Simulation summary

orthorhombic V2MnCs2O6Br2 (Cmm2); r2SCAN+U; first-neighbor distance r(V–O): 1.62 Å; first-neighbor distance r(Mn–O): 2.03 Å; first-neighbor distance r(Mn–Br): 2.64 Å; first-neighbor distance r(Cs–O): 3.19 Å
orthorhombic Sc2GeSb (Cmcm); r²SCAN; N(E_F): 0.33 per eV per atom